First-principles data

ilmenite-type ZnTiO3 (R-3), +1.5% uniaxial strain along [0001] by r²SCAN => V/N 10.4 Å³ per atom
Cd5OS4 (I-4m2, No. 119) by GGA-PBEsol => V/N 22.8 Å³ per atom
CaZr2Ru2 (I4/mmm) by HSE => V/N 21.9 Å³ per atom
Ag2CdSiTe4 (I-42m, No. 121) by HSE06+D3 => V/N 29.9 Å³ per atom
GeHfO8Ti2 (Cmmm, No. 65) by MS1 => V/N 10.8 Å³ per atom
Cr8Cu3NiS16 (R3m, No. 160) by r²SCAN => V/N 17.0 Å³ per atom
AlCu2Ta (P4/mmm, No. 123) by PET-OMat-S (machine-learned potential) => V/N 14.0 Å³ per atom
rock salt baria (Fm-3m, No. 225) by HSE => V/N 21.2 Å³ per atom